## LiCu5AgBe3 intermetallic (P4mm)
r2SCAN results
magnetic moment: 0.0 μB/atom

## MnNi2 (Fd-3m)
PBEsol results
remark: not the ground state; without LO-TO splitting
highest Γ-point phonon frequency: 436 cm⁻¹

## La2Ir2Ga (C2/c)
r2SCAN results
elastic constant C46: 0.0 GPa

## Sb3AsNb4O16 (P1)
r²SCAN+D3(BJ) results
mean electronic dielectric constant ε_∞: 5.130
n_avg (long-wavelength limit, mean over directions): 2.265

## TlBi15O8F32 (P1)
r²SCAN+rVV10 results
mean atomic volume: 14 A^3/atom

## Ba8Ni6N7 (C2/c), (010) surface, ending in 2 Ba over 2 N, from the bulk band edges
HSE06 results
E_vac − E_VBM: 2.7 eV

## iridium tantalum germanide IrTa2Ge2 (C2/m)
r2SCAN results
theoretical density: 14.25 g/cc
nearest-neighbor distance averaged over all atoms: 2.525 Å
unit-cell parameter a: 9.463 Å
b: 4.170 Å
unit-cell edge length c: 9.240 Å
β angle of the conventional unit cell: 116.6 deg

## NpAu2Si2 (I4/mmm)
r2SCAN results
closest Si–Si contact distance: 2.31 Å
shortest Au–Si bond length: 2.56 Å
shortest Np–Si bond length: 3.24 Å